formula; space group; functional; energy of formation [eV/atom]
Cu6MgO8; Fm-3m, no. 225; r2SCAN; -1.00
NbMo2Al9; Fmmm; PET-OMat-S (machine-learned potential); -0.33
TlBa6I5; C2/m; r2SCAN+rVV10; -1.46
RhSeI; P21/m; r2SCAN+rVV10; -0.42
Y2MgAl2; Cmmm; r2SCAN; -0.39
Ru2O5; C2/c; r2SCAN; -1.04
AlHf3N; Cmcm, no. 63; r2SCAN; -1.07
C2Nb3Sn; P63/mmc, no. 194; r2SCAN; -0.53